Computed values

With PBE, we obtain for tetragonal TlInTe2 (I4/mcm) a conventional cell volume (16 atoms) of 555.0 Å³.
Calculations on antiperovskite Ca3TlN with r2SCAN yield a conventional cell volume of 118.4 Å³ and a number of formula units Z of 1.